We ran r2SCAN+rVV10 on monoclinic antimony sulfobromide (space group C2/m, monoclinic) and found that its conventional cell volume (12 atoms) is 325.0 Å³. When Au4In2SnSb (space group Fmmm) is calculated with r2SCAN meta-GGA, the unit cell volume (32 atoms) is 734.7 Å³. When orthorhombic Cr4FeMgO8 (space group Imm2, orthorhombic) is calculated with DFT (PBE), the volume of the conventional unit cell is 295.5 Å³ and the number of atoms in the cell is 28. We ran r2SCAN+rVV10 on monoclinic GaO3Tl (space group C2/m, monoclinic) and found that its conventional cell volume (Z = 4) is 262.8 Å³. We ran HSE06 hybrid DFT on rhombohedral Cd4SSe4Zn (space group R3m, rhombohedral) and found that its volume of the unit cell (hexagonal axes) is 812.5 Å³, its number of formula units Z is 3 and its volume per atom is 27.08 Å³. We ran BEEF-vdW on NiC2N2S2 (space group C2/m) and found that its volume of the conventional unit cell is 242.0 Å³ and its number of atoms in the cell is 14. We ran revPBE on trigonal AlGaN2 (space group P3m1, trigonal) and found that its cell volume V is 45.61 Å³ and its number of formula units Z is 1. We ran r2SCAN meta-GGA on hexagonal As3GdZn3 (space group P63/mmc, hexagonal) and found that its cell volume V (Z = 2) is 301.0 Å³. When Sn2GeSiO8 (space group R3m) is calculated with DFT (PBEsol), the unit cell volume (hexagonal axes) is 850.6 Å³ and the number of atoms in the cell is 36. We ran DFT-LDA on rhombohedral PSc2Sn (space group R-3m, rhombohedral) and found that its cell volume (hexagonal axes) is 243.6 Å³, its number of atoms in the cell is 12 and its volume per atom is 20.30 Å³. When trigonal Al2O9Sr3Ti (space group P-3m1, trigonal) is calculated with MACE-MPA-0 (machine-learned potential), the volume of the unit cell is 174.9 Å³ and the number of formula units Z is 1. We ran MACE-MPA-0+D3(BJ) (machine-learned potential) on bayerite (AlH3O3) and found that its unit-cell volume (Z = 4) is 204.2 Å³ and its volume per atom is 7.291 Å³. When tetragonal Mn2SmSn2 (space group I4/mmm, tetragonal) is calculated with DFT (PBEsol) (remark: not the ground state), the unit-cell volume (10 atoms) is 216.6 Å³. We ran PBE0 on B1 rubidium chloride and found that its cell volume V is 294.7 Å³ and its number of atoms in the cell is 8. When TiNbMo6 (space group P4/mmm) is calculated with DFT (PBEsol), the unit-cell volume is 124.2 Å³ and the number of formula units Z is 1. When YRu2 (space group P63/mmc) is calculated with DFT (PBE), the unit-cell volume (Z = 4) is 214.6 Å³ and the volume per atom is 17.88 Å³. We ran PET-MAD-S 1.6 (machine-learned potential) on Rb2AgSbI6 (space group P4/mmm) and found that its unit-cell volume is 435.2 Å³ and its number of atoms in the cell is 10. We ran LAK on beta-cristobalite silica (space group Fd-3m, cubic) and found that its cell volume is 403.7 Å³ and its number of formula units Z is 8. We ran HSE06 hybrid DFT on orthorhombic Au3Ho (space group Pmmn, orthorhombic) and found that its unit-cell volume (8 atoms) is 156.8 Å³. We ran DFT (PBEsol) on orthorhombic AlCsH2 (space group Cmcm, orthorhombic) and found that its volume of the unit cell (Z = 4) is 364.6 Å³. When cubic Na2NbO6Ta (space group Fm-3m, cubic) is calculated with r2SCAN meta-GGA, the unit-cell volume is 492.3 Å³ and the number of formula units Z is 4. We ran PET-OMat-S (machine-learned potential) on Al3GaAs2N2 (space group Fmm2) and found that its unit cell volume is 522.2 Å³ and its number of formula units Z is 4. We ran rev-vdW-DF2 on IrBr2F2 (space group Cmmm) and found that its cell volume V (10 atoms) is 180.2 Å³. When trigonal GaIn2N3 (space group P3m1, trigonal) is calculated with DFT (PBEsol), the unit cell volume is 169.3 Å³ and the number of formula units Z is 2. When cubic thorium dodecaboride (space group Fm-3m, cubic) is calculated with DFT-LDA, the volume of the conventional unit cell is 423.3 Å³ and the number of atoms in the cell is 52. When monoclinic Ca3Ga4Mg2 (space group C2/m, monoclinic) is calculated with DFT (PBEsol), the unit-cell volume is 419.0 Å³ and the number of atoms in the cell is 18. We ran DFT (PBE) on hexagonal lanthanum aluminum germanide (space group P-6m2, hexagonal) and found that its conventional cell volume is 71.44 Å³, its number of formula units Z is 1 and its volume per atom is 23.81 Å³. We ran DFT (PBEsol) on tetragonal AsCuHg (space group P4/nmm, tetragonal) and found that its unit cell volume (Z = 2) is 106.7 Å³. We ran DFT (PBE) on hexagonal B2Ir3La (space group P6/mmm, hexagonal) and found that its unit-cell volume (Z = 1) is 84.22 Å³. We ran r2SCAN meta-GGA on FeSi-type AlPd and found that its unit-cell volume (8 atoms) is 115.1 Å³. We ran PET-OMat-S (machine-learned potential) on orthorhombic antimony telluride (space group Immm, orthorhombic) and found that its unit cell volume is 653.2 Å³ and its number of atoms in the cell is 20. We ran MS1 on tetragonal MoPdTi2 (space group P4/mmm, tetragonal) and found that its conventional cell volume is 62.48 Å³ and its number of formula units Z is 1.